orthorhombic SnHg₄SeTe₄ (Imm2, #44) by HISS+SOC -> unit cell volume (Z = 2) 701.3 Å³